First-principles data

scandium silver chromium oxide ScAgCr2O8 (space group I-4m2, No. 119) by GGA-PBEsol (remark: doubtful) -> one-third of the trace of the high-frequency dielectric tensor 6.578, static refractive index n(0) averaged over directions 2.565